DFT results

We ran r2SCAN+rVV10 on monoclinic Np2CeTl2S6 (C2/m) and found that its me* (DOS) is 1.5 m₀, its effective DOS Nc (T = 300 K) is 4.4e+19 cm^-3, its E(next same-spin CB) − E(lowest CB) is 0.10 eV, its ΔE from CBM to opposite-spin CBM is 0.78 eV, its hole eff. mass is 5.2 m₀ and its density of states effective mass of holes is 6.2 m₀.